Formula & Space group & Case & Method & Result \\
\hline
monoclinic HfO2 & P21/c & Sn on Hf's site next to Sr on Hf's site & HSE06 & pair binding energy (positive means attraction) for Fermi energy at mid-gap 0.20 eV \\
CoGe$_2$ & Pnnm, no. 58 & on the lattice of IrGe2 & LDA & magnetic moment per atom 0.00 μ_B/atom \\
ScTiIn & Cmcm, no. 63 & - & r²SCAN & modulus of the titanium nuclear quadrupole coupling e²Qq/h 11.7 MHz; position of the highest-frequency peak in the titanium NQR spectrum 2.37 MHz; electric field gradient V$_{zz}$ at In 11.2 ×10²¹ V/m²; quadrupole asymmetry parameter for indium 0.59; modulus of the indium nuclear quadrupole coupling e²Qq/h 208 MHz; position of the highest-frequency peak in the indium NQR spectrum 33.7 MHz \\
Cs2PdI2Br4 & I4/mmm & electrons & HSE06+SOC & maximum PF/τ at 300 K 16 ×10¹⁰ W/(m K² s); maximum PF/τ at 600 K 45 ×10¹⁰ W/(m K² s); maximum PF/τ at 900 K 71 ×10¹⁰ W/(m K² s) \\
Sr$_2$AuP & Fm$\bar{3}$m, no. 225 & - & PBEsol+D3(BJ) & enthalpy of formation -0.94 eV atom⁻¹ \\
NiCr$_2$GeO$_6$ & R3, no. 146 & - & r2SCAN+U & u$_{rms}$ of Ni along c at 298 K 0.064 Å; Ni RMS displacement ⊥ c at 298 K 0.058 Å; u$_{rms}$ of Cr along c at 298 K 0.053 Å; Cr RMS displacement ⊥ c at 298 K 0.051 Å; u$_{rms}$ of Ge along c at 298 K 0.053 Å; Ge RMS displacement ⊥ c at 298 K 0.051 Å \\
Ca$_3$Ga$_2$P$_4$ & Pnnm, no. 58 & - & r²SCAN & average atomic basin volume of calcium from Bader analysis 13.8 Å³; average atomic basin volume of gallium from Bader analysis 15.1 Å³; average atomic basin volume of phosphorus from Bader analysis 31.7 Å³ \\
BaLa$_2$Ge$_2$S$_8$ & Cc, no. 9 & - & r2SCAN+rVV10 & second-order elastic constant C$_{46}$ -1.9 GPa \\
Sc2HfZr6 & C2/m & - & r²SCAN & modulus of the hafnium nuclear quadrupole coupling e²Qq/h 1277 MHz; position of the highest-frequency peak in the hafnium NQR spectrum 272 MHz \\
Ca2InSi2 & P4/mbm & - & r²SCAN & L* 74; CIELAB a* (+ red, − green) -4; CIELAB b* (+ yellow, − blue) -3; chroma C* 5 \\
MoGe & P213 & - & r²SCAN & cell volume per atom 15.3 Å³ per atom \\
ordered In$_{0.25}$Al$_{0.75}$As$_{0.5}$Sb$_{0.5}$ & Cm, no. 8 & - & GGA-PBEsol & calculated bandgap 0.55 eV \\